BaZn2P2 (I4/mmm), holes / HSE06 + SOC / highest power factor over relaxation time (300 K) 8.6 ×10¹⁰ W/(m K² s) / highest power factor over relaxation time (600 K) 34 ×10¹⁰ W/(m K² s) / highest power factor over relaxation time (900 K) 66 ×10¹⁰ W/(m K² s)
La5Ga3 (P4/ncc) / DFT (r2SCAN) / density 6.24 g/cm³
BaSi2 (P4332), Au dopant on a Si site (AuSi), 1 in 16 / hybrid DFT (HSE06) (remark: doubtful: it includes the strain energy of another functional's geometry) / substitution energy -0.67 eV
MgCu2SiSeS3 (Pmn21) / hybrid DFT (HSE06) / computed band gap 2.72 eV
KY2CuS4 (Cmcm), at 300 K / DFT (r2SCAN) / lattice thermal conductivity (a) 4.5 W/(m K) / lattice thermal conductivity (b) 2.4 W/(m K) / lattice thermal conductivity (c) 2.7 W/(m K)
monoclinic Al2O3(100)/tetragonal BaTiO3(100) stack / r²SCAN+rVV10 / work of separation 1.98 J/m² / shortest distance across 1.96 Å / interface dipole 0.575 eV
C15H8ClFO2 (P-1) / r²SCAN+rVV10 / distance to the next valence band 0.13 eV
TaTi2Te6 (C2/m) / r²SCAN+rVV10 / absorption of a small sphere in water (400 to 700 nm) 15 μm²/μm³ / absorption of a small sphere in water (700 to 1350 nm) 7.6 μm²/μm³